When InZn2Sc (Amm2) is calculated with DFT-r2SCAN, the Sc 3d electron count per atom (filled states) is 2.2, the barycentre of the filled part of the Sc 3d band referenced to the Fermi energy is -1.77 eV, the Zn 3d electron count per atom (filled states) is 10, the barycentre of the filled part of the Zn 3d band referenced to the Fermi energy is -7.59 eV, the In 5s electron count per atom (filled states) is 1.3 and the barycentre of the filled part of the In 5s band referenced to the Fermi energy is -6.21 eV.
When Sr2Li2Ge3 (Cmcm) is calculated with DFT-r2SCAN, the Vzz(Li) is 0.04 ×10²¹ V/m².